First-principles data

At the r2SCAN+rVV10 level, In₇As₅S₃ (Cm) shows a K0 of 36 GPa.
According to r2SCAN, Sc₆Te₂Se (C2/m) has a K0 of 74 GPa.
At the HSE03 level, TiCuAl₆ (Fm-3m) shows a K0 of 106 GPa.
At the r2SCAN level, PdPt2Cu3 (P4/mmm) shows a K0 of 200 GPa.